Calculated properties

When Sc₂Ir₃Al (No. 65) is calculated with DFT (r2SCAN), the density of states at the Fermi energy is 0.085 per eV per atom. When ordered Ba₀.₅Ca₁.₅Ni (No. 12) is calculated with r2SCAN+rVV10, the density of states at the Fermi energy is 0.68 per eV per atom. When Ba2Pd5Ge3 (Ibam) is calculated with DFT (r2SCAN), the density of states at the Fermi energy is 0.58 per eV per atom. We ran DFT (r2SCAN) on L12 lanthanum tristannide and found that its density of states at the Fermi energy is 0.71 per eV per atom. We ran DFT (r2SCAN) on Tb₂Ni₂Al (No. 71) and found that its density of states at the Fermi energy is 0.57 per eV per atom. When Y₃Cu₄Si₄ (No. 71) is calculated with DFT (r2SCAN), the density of states at the Fermi energy is 0.20 per eV per atom. When Fe₆GeB₂ (No. 71) is calculated with DFT (r2SCAN), the density of states at the Fermi energy is 0.56 per eV per atom. When Nb₆CoRu (No. 200) is calculated with DFT (r2SCAN), the density of states at the Fermi energy is 0.69 per eV per atom. When La2InGaTe5 (Cmc21) is calculated with r2SCAN+rVV10, the density of states at the Fermi energy is 0.13 per eV per atom. When Sc4AuZnGa2 (R-3m) is calculated with DFT (r2SCAN), the density of states at the Fermi energy is 0.59 per eV per atom. We ran r2SCAN+rVV10 on Sr₂RhIr (No. 8) and found that its density of states at the Fermi energy is 0.78 per eV per atom. We ran DFT (r2SCAN) on Zn₅Bi (No. 191) and found that its density of states at the Fermi energy is 0.32 per eV per atom. When AgMo₆Se₈ Chevrel phase is calculated with DFT (r2SCAN), the density of states at the Fermi energy is 0.68 per eV per atom. We ran DFT (r2SCAN) on CaMg₄Ag (No. 51) and found that its density of states at the Fermi energy is 0.44 per eV per atom. We ran r2SCAN+rVV10 on Y₅Sb₂Te₂ (No. 64) and found that its density of states at the Fermi energy is 0.68 per eV per atom. When AgPd3F9 (C2/c) is calculated with DFT (r2SCAN), the density of states at the Fermi energy is 0.16 per eV per atom.